First-principles data

| Formula | Space group | Functional | Result |
|---|---|---|---|
| tetragonal Mg3Ag2Al | P4/mmm | DFT (r2SCAN) | elastic constant (C11) 75.6 GPa; elastic constant (C12) 61.5 GPa; elastic constant (C13) 61.6 GPa; elastic constant (C33) 67.3 GPa; elastic constant (C44) 58.5 GPa; elastic constant (C66) 49.5 GPa |
| cubic ScMg2Ag | F-43m | DFT (r2SCAN) | elastic constant (C11) 79.9 GPa; elastic constant (C12) 51.2 GPa; elastic constant (C44) 56.8 GPa |
| CrTa2O5N | P1 | r²SCAN+U | elastic constant (C11) 300 GPa; elastic constant (C12) 204 GPa; elastic constant (C13) 161 GPa; elastic constant (C22) 297 GPa; elastic constant (C23) 161 GPa; elastic constant (C33) 480 GPa |
| monoclinic Sc5Ni | C2/m | DFT (r2SCAN) | elastic constant (C46) -5.1 GPa |